crystal	symmetry	method	calculated gap's slope with the logarithm of the volume [eV]	gap's slope with pressure [meV per GPa]	calculated least direct gap's slope with the logarithm of the volume [eV]	growth of the moments for 1% more volume [%]
Mg4VO5	I4/m	r2SCAN+U	-6.52	38.2	-6.55	0.09